DFT results

Formula, Space group, Case, Method, Remark, Result
Al4CoU, No. 189, -, DFT (r2SCAN), -, unscreened plasma energy of free electrons 1.57 eV; least unscreened plasma energy over polarisations 1.47 eV; lowest plasmon 16.03 eV; plasmonic quality −ε1/ε2 at 633 nm 0.04; sunlight absorbed by an opaque piece 40 %; daylight through a 10 nm film 19 %
Ba2Ir3PdSn4, No. 115, -, DFT (r2SCAN), -, mean Bader charge (Ba) 1.29 e; mean Bader charge (Ir) -1.27 e; mean Bader charge (Pd) -0.60 e; mean Bader charge (Sn) 0.46 e
HfCu2Zn, P4/mmm, on the lattice of HfIr2Zn, DFT-PBEsol, doubtful, mean Fermi velocity 3.691 10⁵ m/s
Ti4CN3, R-3m, -, DFT (r2SCAN), -, root-mean-square Fermi velocity 6.29 10⁵ m/s; plasma frequency along a 6.44 eV; plasma frequency along b 6.44 eV; plasma frequency along c 5.52 eV; ratio of the middle to the lowest plasma frequency 1.2